Computed values

compound & symmetry & case & theory & remark & result \\
\hline
Pt1 S3 Se3 Sn2 & P3m1, #156 & +1.2% uniaxial strain along [0001] & rVV10 & - & frequency of the lowest Γ-point optical mode (negative values denote imaginary frequencies) 21.09 cm^-1 \\
Al4AsS3 & I4/mmm & - & optPBE-vdW & - & frequency of the lowest Γ-point optical mode (negative values denote imaginary frequencies) 46.49 cm^-1 \\
Cd1 Ir1 Zn2 & I$\bar{4}$m2, #119 & - & PBEsol & - & frequency of the lowest Γ-point optical mode (negative values denote imaginary frequencies) 88.24 cm^-1 \\
Mn1 S2 Sc2 Se2 & P1, #1 & - & SevenNet-l3i5 (machine-learned potential) & - & frequency of the lowest Γ-point optical mode (negative values denote imaginary frequencies) 68.40 cm^-1 \\
monoclinic Cu$_2$GeS$_3$ & Cc, #9 & +1.6% uniaxial strain along [001] & PET-MAD-S 1.6 (machine-learned potential) & - & frequency of the lowest Γ-point optical mode (negative values denote imaginary frequencies) 63.79 cm^-1 \\
Au1 Ca1 Ge2 Ni1 & I$\bar{4}$m2, #119 & - & r2SCAN & - & frequency of the lowest Γ-point optical mode (negative values denote imaginary frequencies) 24.90 cm^-1 \\
cubic BaMoO$_3$ & - & - & PBEsol & - & frequency of the lowest Γ-point optical mode (negative values denote imaginary frequencies) 138.6 cm^-1 \\
Ag1 Ba1 Hf1 Na1 Se4 & I$\bar{4}$, #82 & - & SevenNet-0 (machine-learned potential) & - & frequency of the lowest Γ-point optical mode (negative values denote imaginary frequencies) 15.76 cm^-1 \\
thortveitite-type Sc$_2$Ge$_2$O$_7$ & C2/m, #12 & +0.75% biaxial strain in the (100) plane & r2SCAN & - & frequency of the lowest Γ-point optical mode (negative values denote imaginary frequencies) 19.99 cm^-1 \\
NiAu3 & P4/mmm & -4.5% biaxial strain in the (001) plane & MACE-MPA-0 (machine-learned potential) & - & frequency of the lowest Γ-point optical mode (negative values denote imaginary frequencies) 46.58 cm^-1 \\
GaClBr2 & P1 & - & r2SCAN+D3(BJ) & - & frequency of the lowest Γ-point optical mode (negative values denote imaginary frequencies) 70.00 cm^-1 \\
In2 P2 S2 Se1 Te5 & P1, #1 & +1% uniaxial strain along [010] & PBEsol & - & frequency of the lowest Γ-point optical mode (negative values denote imaginary frequencies) 26.18 cm^-1 \\
Al2 Fe3 Ti1 & P4/mmm, #123 & - & PBEsol & - & frequency of the lowest Γ-point optical mode (negative values denote imaginary frequencies) 153.7 cm^-1 \\
Ca1 Hf2 O6 Zn1 & Imm2, #44 & - & PBEsol & - & frequency of the lowest Γ-point optical mode (negative values denote imaginary frequencies) -70.46 cm^-1; average high-frequency dielectric constant 4.763; isotropically averaged refractive index n(λ → ∞) 2.182 \\
Al1 Cr2 Fe1 & Pmmm, #47 & +1.2% biaxial strain in the (001) plane & PBEsol & doubtful & frequency of the lowest Γ-point optical mode (negative values denote imaginary frequencies) 140.3 cm^-1 \\
Ti2Cd & I4/mmm & - & r2SCAN & - & frequency of the lowest Γ-point optical mode (negative values denote imaginary frequencies) 104.6 cm^-1 \\
GeSn2 & P3m1 & +4.5% uniaxial strain along [0001], other dimensions held & PBEsol & - & frequency of the lowest Γ-point optical mode (negative values denote imaginary frequencies) 24.94 cm^-1 \\
Ra2YMoO6 & Fm-3m & - & GAM & - & frequency of the lowest Γ-point optical mode (negative values denote imaginary frequencies) 84.88 cm^-1 \\
MgHg3SSe2Te & Cm & -2.4% biaxial strain in the (100) plane & PBEsol & - & frequency of the lowest Γ-point optical mode (negative values denote imaginary frequencies) 20.10 cm^-1 \\
Ag1 Pd1 Zn1 & I4mm, #107 & - & PBEsol & - & frequency of the lowest Γ-point optical mode (negative values denote imaginary frequencies) 116.0 cm^-1 \\
C1 Ga2 Mo2 & P6$_3$/mmc, #194 & - & PET-OMAD-S (machine-learned potential) & - & frequency of the lowest Γ-point optical mode (negative values denote imaginary frequencies) 19.86 cm^-1 \\
F2 Mn1 O2 Sr2 & I4/mmm, #139 & on the lattice of Sr2CuO2F2 & HSE06 & doubtful: the cells may be in different spin or electronic states, so their differences needn't come from the stated change & frequency of the lowest Γ-point optical mode (negative values denote imaginary frequencies) 126.7 cm^-1 \\
Cd2 Mg2 S1 Se2 Te1 & Amm2, #38 & - & PET-OMat-S (machine-learned potential) & - & frequency of the lowest Γ-point optical mode (negative values denote imaginary frequencies) 33.78 cm^-1 \\
Ni1 O3 Zr1 & R$\bar{3}$, #148 & - & MACE-MPA-0 (machine-learned potential) & - & frequency of the lowest Γ-point optical mode (negative values denote imaginary frequencies) 153.7 cm^-1 \\
Al1 Pd2 Y1 & P6$_3$/mmc, #194 & at 9 GPa & HSE06 & - & frequency of the lowest Γ-point optical mode (negative values denote imaginary frequencies) 82.84 cm^-1 \\
TiRhCu2 & I4/mmm & - & MACE-MPA-0 (machine-learned potential) & - & frequency of the lowest Γ-point optical mode (negative values denote imaginary frequencies) 152.4 cm^-1 \\
β-SrCN$_2$ & R$\bar{3}$m, #166 & at 6 GPa & PBEsol & - & frequency of the lowest Γ-point optical mode (negative values denote imaginary frequencies) 244.6 cm^-1 \\
Ba2 H7 Tc1 & Cm, #8 & +6.75% shear strain between [001] and [010] & PET-OMat-S+D3(BJ) (machine-learned potential) & - & frequency of the lowest Γ-point optical mode (negative values denote imaginary frequencies) 68.96 cm^-1 \\
La1 O8 Sc1 Ta2 & C2, #5 & -2% biaxial strain in the (100) plane & PBEsol & - & frequency of the lowest Γ-point optical mode (negative values denote imaginary frequencies) 84.58 cm^-1; average high-frequency dielectric constant 5.157; isotropically averaged refractive index n(λ → ∞) 2.271 \\
K2 O7 Sb2 Sr1 & I4/mmm, #139 & - & MACE-MPA-0 (machine-learned potential) & - & frequency of the lowest Γ-point optical mode (negative values denote imaginary frequencies) 92.52 cm^-1 \\
Cd1 Pb4 S3 Se2 & I4mm, #107 & - & r2SCAN & - & frequency of the lowest Γ-point optical mode (negative values denote imaginary frequencies) -25.63 cm^-1 \\
Ca1 Mg1 Sr1 Te3 & C2/c, #15 & - & CAM-B3LYP & - & frequency of the lowest Γ-point optical mode (negative values denote imaginary frequencies) -110.4 cm^-1 \\